According to r²SCAN+rVV10, Sb₄As₃ in R3̄m has a work of adhesion to the MgO(001) surface from r2SCAN with the rVV10 van der Waals correction of 0.33 J m-2.